r2SCAN predicts that ErPdGe (space group Imm2) has an elastic constant (C44) of 46.7 GPa, an elastic constant (C55) of 61.0 GPa and an elastic constant (C66) of 45.3 GPa.

r2SCAN gives MoNi3Pt3 (space group P6_3/m) a nearest neighbours (Ni–Ni) of 2.53 Å, a nearest neighbours (Ni–Pt) of 2.56 Å and a nearest neighbours (Mo–Pt) of 2.57 Å.

r2SCAN predicts that V14WFe (space group Cmmm) has a formation energy of -0.02 eV per atom.

HISS gives AsBa3H3Mg3Sb2 (space group R3) a volume of 24.5 Å³ per atom.

HSE06 gives Zr2Ir3In2 (space group R-3m) a density of states within about 0.4 eV of the Fermi level of 0.229 states/eV per atom.

r2SCAN predicts that HoPS4 (space group I4_1/acd) has a formation energy of -1.21 eV per atom.

r2SCAN shifted to the HSE06 gap gives BaIrO8V2 (space group P-3) a refractive index at 589 nm (across c) of 2.28 and a refractive index at 589 nm (along c) of 2.49.

optB88-vdW gives SSn6Te5 (space group P-3m1) (at 2 GPa) a theoretical band gap of 0.00 eV.